Task: estimate the BLYP result for SrLa2O4 [Cmcm].
Answer: unit cell volume (Z = 4) 515.9 Å³

Task: estimate the r²SCAN result for Nb2O3F3 [R-3m].
Answer: unit cell volume (hexagonal axes) 374.2 Å³, number of atoms in the cell 24 and volume per atom 15.59 Å³

Q: What does HSE06+D3 give for SrCa2Sn3Te6 [P-3m1]?
A: The unit cell volume is 379.7 Å³ and the number of formula units Z is 1.

Task: estimate the GGA-PBEsol result for beta-InCl.
Answer: unit cell volume (Z = 4) 220.6 Å³ and volume per atom 27.57 Å³

Q: What does r²SCAN+D3(BJ)-ATM give for SrZnSeO5 [C2/c]?
A: The unit cell volume (Z = 4) is 386.2 Å³.

Task: estimate the DFT-LDA result for KGaSe2 [I-42d].
Answer: unit cell volume (16 atoms) 429.6 Å³

Task: estimate the r²SCAN result for CaB6 [Pm-3m].
Answer: unit cell volume 70.84 Å³ and number of formula units Z 1

Task: estimate the DFT-LDA result for Tl2TiF6 [P-3m1].
Answer: unit cell volume 133.3 Å³ and number of formula units Z 1

Q: What does MS1 give for Ag2PbS3 [Cmc21]?
A: The unit cell volume (24 atoms) is 617.7 Å³.

Task: estimate the r²SCAN result for Hf7Ge3O20 [C2].
Answer: unit cell volume (Z = 2) 649.8 Å³

Q: What does r²SCAN give for Ru5CoPd3Pt [Pmm2] (remark: doubtful)?
A: The unit cell volume is 139.0 Å³ and the number of formula units Z is 1.

Q: What does optB86b-vdW give for Li3NiCoMnO6 [C2]?
A: The unit cell volume is 200.6 Å³, the number of atoms in the cell is 24 and the volume per atom is 8.360 Å³.

Task: estimate the MACE-MPA-0 (machine-learned potential) result for HgZnTe2 [R3m].
Answer: unit cell volume (hexagonal axes) 799.3 Å³ and number of formula units Z 6

Q: What does GGA-PBEsol give for TiWCu [P4/nmm]?
A: The unit cell volume is 85.88 Å³ and the number of formula units Z is 2.

Task: estimate the PET-OMat-S (machine-learned potential) result for TaWCr2P4 [Amm2].
Answer: unit cell volume (Z = 2) 221.0 Å³ and volume per atom 13.81 Å³

Q: What does r²SCAN give for HfTa2NbC4 [C2/m]?
A: The unit cell volume is 183.1 Å³ and the number of formula units Z is 2.